First-principles data

| formula | space group | method | result |
|---|---|---|---|
| ordered SrNiSn₁.₇₅Si₀.₂₅ | Cm | DFT-PBEsol | volume of the conventional unit cell (32 atoms) 735.0 Å³ |
| intermetallic Co₂NiCuAl₄ | P4mm | DFT (r2SCAN) | volume of the conventional unit cell 93.97 Å³; number of formula units Z 1; volume per atom 11.75 Å³ |
| Mn | P4132 | DFT (r2SCAN) | volume of the conventional unit cell 285.6 Å³; number of atoms in the cell 20; volume per atom 14.28 Å³ |
| Be3Zn2S5 | R3m | DFT (r2SCAN) | volume of the conventional unit cell (hexagonal axes) 494.3 Å³; number of formula units Z 3; volume per atom 16.48 Å³ |
| Be1 H1 Sb1 Sr1 | P3m1 | DFT (r2SCAN) | volume of the conventional unit cell 77.03 Å³; number of formula units Z 1 |
| Hf2TiNi4Si4 | Immm | DFT (r2SCAN) | volume of the conventional unit cell (22 atoms) 298.3 Å³ |
| C1 In2 S1 | I4̄2d | SevenNet-l3i5 (machine-learned potential) | volume of the conventional unit cell 338.8 Å³; number of atoms in the cell 16; volume per atom 21.17 Å³ |
| scandium iridium palladium boride (ScIrPdB₂) | I4̄m2 | hybrid DFT (HSE06) | volume of the conventional unit cell (Z = 2) 121.3 Å³ |